Ti$_{2}$RuAl (space group No. 51) | DFT-PBEsol | total spin moment per formula unit 0.00 μB
Mn$_{2}$CoNiAs$_{2}$ (space group No. 115) | DFT (r2SCAN) | total spin moment per formula unit 7.0 μB